DFT results

Fe$_7$Ru [#229] by DFT-r2SCAN -> unit-cell volume 194.8 Å³, number of atoms in the cell 16, volume per atom 12.18 Å³
Au4Ga3Pb3 [P3m1] by DFT-r2SCAN -> unit-cell volume 231.8 Å³, number of formula units Z 1
chalcopyrite copper aluminium disulphide by PET-OMat-S (machine-learned potential) -> unit-cell volume 299.3 Å³, number of atoms in the cell 16
TaW2Ge2Si4 [Cm] by MACE-MPA-0 (machine-learned potential) -> unit-cell volume 257.7 Å³, number of formula units Z 2
Ca$_4$N$_2$ClI [#166] by r2SCAN+D4 -> unit-cell volume (hexagonal axes) 495.2 Å³, number of formula units Z 3, volume per atom 20.63 Å³
C$_{10}$H$_6$N$_2$O$_4$ [#2] by DFT (LDA) -> unit-cell volume 402.4 Å³, number of atoms in the cell 44
ZrTi2NiSi4 [Pmm2] by DFT-r2SCAN -> unit-cell volume (8 atoms) 119.6 Å³
Na$_2$Pd$_9$Hg [#123] by DFT-r2SCAN -> unit-cell volume (12 atoms) 190.0 Å³, volume per atom 15.83 Å³
Tl2La2Sb2O [Imm2] by MACE-MPA-0 (machine-learned potential) -> unit-cell volume (14 atoms) 406.0 Å³
BaPtCu$_4$ [#187] by SCAN -> unit-cell volume 101.1 Å³, number of formula units Z 1, volume per atom 16.84 Å³
TiRh$_2$Li [#123] by r2SCAN+rVV10 -> unit-cell volume (Z = 1) 53.24 Å³
TiGe2O4 [P42/mbc] by r2SCAN+U -> unit-cell volume (Z = 4) 387.2 Å³
Co2Ag3Cu [P3m1] by DFT-r2SCAN -> unit-cell volume 86.64 Å³, number of atoms in the cell 6
Ag [P-31m] by r2SCAN+rVV10 -> unit-cell volume 444.8 Å³, number of atoms in the cell 25
SiSeS [#24] by PBEsol+D3(BJ) -> unit-cell volume (12 atoms) 263.5 Å³
ZnBe$_4$S$_2$Se$_3$ [#119] by DFT-PBEsol -> unit-cell volume (20 atoms) 335.8 Å³
Pb$_5$SnSe$_6$ [#123] by DFT-PBEsol -> unit-cell volume (12 atoms) 336.4 Å³
InTaS2Se2 [Pm] by PBE+D3(BJ) -> unit-cell volume 139.9 Å³, number of atoms in the cell 6
ordered Zn$_{0.5}$Hg$_{0.5}$PbS$_2$ [#111] by DFT-HSE06 -> unit-cell volume 229.5 Å³, number of atoms in the cell 8
AgAlTeS [I212121] by DFT-r2SCAN -> unit-cell volume (16 atoms) 410.1 Å³
TlNd3Te2 [Pnma] by DFT-r2SCAN -> unit-cell volume (24 atoms) 777.4 Å³
La$_2$NiCu$_3$ [#25] by DFT-HSE06 -> unit-cell volume 123.9 Å³, number of atoms in the cell 6
PbSi$_5$ [#42] by DFT-r2SCAN -> unit-cell volume (48 atoms) 1158 Å³
Mg$_3$Lu$_4$Al [#123] by SevenNet-0 (machine-learned potential) -> unit-cell volume (8 atoms) 199.0 Å³
stishovite (silicon(IV) oxide) [#136] by DFT (LDA) -> unit-cell volume 46.01 Å³, number of atoms in the cell 6
Sc4Se3S2 [C2/m] by DFT-r2SCAN -> unit-cell volume 387.4 Å³, number of atoms in the cell 18, volume per atom 21.52 Å³
TiVNi$_6$ [#187] by DFT-r2SCAN -> unit-cell volume 89.12 Å³, number of formula units Z 1, volume per atom 11.14 Å³
Ruddlesden-Popper Sr$_2$MoO$_4$ by DFT-PBE -> unit-cell volume 200.2 Å³, number of formula units Z 2
MgCu$_4$Zn$_2$Ga [#123] by MACE-MPA-0 (machine-learned potential) -> unit-cell volume 109.2 Å³, number of formula units Z 1
Cs2Se [Fm-3m] by PET-OMat-S+D3(BJ) (machine-learned potential) -> unit-cell volume (Z = 4) 590.5 Å³
LaY$_2$Bi$_3$ [#71] by r2SCAN+rVV10 -> unit-cell volume 394.9 Å³, number of formula units Z 2
NaLi3Cl4 [I-42m] by r2SCANh -> unit-cell volume (16 atoms) 358.6 Å³